Calculated properties

Formula, Symmetry, Theory, CIELAB lightness L*, a* (CIELAB colour), b* value, C*
Ru4TiSc3, R-3m, r2SCAN, 75, -2, -1, 3
AlPt2Rh8, C2/m, r2SCAN, 91, 0.00, 4, 4
Ag2CaGe, Cmc21, r2SCAN, 79, 1, -2, 2
Ir4Cu3O12, Im-3, r²SCAN+U, 55, -9, -5, 10
Ba4CaSn3O12, Im-3m, r2SCAN, 29, 0.00, -9, 9
Pd3CdO4, Pm-3n, r2SCAN, 67, 5, 1, 5
Ca3CuZn8, R3m, r2SCAN, 87, -1, -1, 1
HfThSr2P4, P2/m, r²SCAN+rVV10, 68, -2, 10, 10
GaNiCaSr, R3m, r²SCAN+rVV10, 82, -3, 7, 8
InTl2Se3, C2/c, r²SCAN+rVV10, 69, 2, 5, 6
CaAg2Ga5, Immm, r2SCAN, 88, 0.00, 1, 1
Sn3Rh9La3Si2, P-62m, r2SCAN, 76, -1, 4, 4
ZnRhMg2, Cmcm, r2SCAN, 78, -2, 6, 6
Pd4Sc, Imma, r2SCAN, 81, 0.00, 1, 1
SnPt2MgBa, I-4m2, r2SCAN, 75, 6, 10, 11
Ga2Ag5Mg4, C2/m, r2SCAN, 87, 1, -2, 3